[r²SCAN+rVV10] LaPTe in Pnma, #62: formation energy relative to the convex hull = 15 meV per atom, cohesive energy = 4.90 eV/atom, density = 5.87 g/cc, SOC-corrected formation energy = -1.469 eV/atom
[r²SCAN+rVV10] CH4N5Cl in Cc: formation energy relative to the convex hull = 262 meV per atom, cohesive energy = 3.99 eV/atom, density = 1.61 g/cc
[r²SCAN+rVV10] TeSe2 in C2, #5: formation energy relative to the convex hull = 0.0 meV per atom, cohesive energy = 2.65 eV/atom, density = 5.48 g/cc, SOC-corrected formation energy = -0.014 eV/atom
[r2SCAN meta-GGA] KCe(NH2)4 in C2/c, #15: formation energy relative to the convex hull = 0.0 meV per atom, cohesive energy = 3.62 eV/atom, density = 2.43 g/cc